Simulation summary

rock-salt BrNa (Fm-3m) / SOGGA / volume of the unit cell 205.4 Å³ / number of atoms in the cell 8
Si5Sn3 (P3m1) / PET-MAD-S 1.6 (machine-learned potential) / volume of the unit cell 203.3 Å³ / number of formula units Z 1
Au2MgO4Rh (P2/m) / r²SCAN / volume of the unit cell (Z = 1) 98.96 Å³ / volume per atom 12.37 Å³
Ti2CoAl3 (P4/mmm) / r²SCAN / volume of the unit cell 87.00 Å³ / number of formula units Z 1
CdMg2Sn (F-43m) / PBEsol / volume of the unit cell 364.3 Å³ / number of formula units Z 4
S2Sc3Se2 (C2/m) / r²SCAN / volume of the unit cell 298.5 Å³ / number of atoms in the cell 14
InSe (R3m) / PBE+D3 / volume of the unit cell (hexagonal axes) 359.7 Å³ / number of atoms in the cell 12 / volume per atom 29.98 Å³
Al8Ba4O15 (P6322) / r²SCAN / volume of the unit cell (54 atoms) 819.7 Å³ / volume per atom 15.18 Å³
AlSb (Pm-3n) / r²SCAN / volume of the unit cell (Z = 6) 440.3 Å³
NpZn2 (P6/mmm) / PBE / volume of the unit cell (3 atoms) 55.17 Å³
LiMg2PSb (P21) / rev-vdW-DF2 / volume of the unit cell (20 atoms) 432.4 Å³
Al2GaAs3 (R3) / r²SCAN / volume of the unit cell (hexagonal axes, Z = 6) 822.6 Å³
Bi2Se3 (R-3m) / PBEsol / volume of the unit cell (hexagonal axes) 397.2 Å³ / number of atoms in the cell 15
AgLaO2 (R-3m) / HSE06 / volume of the unit cell (hexagonal axes, Z = 3) 233.2 Å³
Ba2Mn2Ni2Sb3As (C2) / SevenNet-l3i5 (machine-learned potential) / volume of the unit cell 476.6 Å³ / number of formula units Z 2
N4UW (P4/mmm) / HSEsol / volume of the unit cell (Z = 1) 63.09 Å³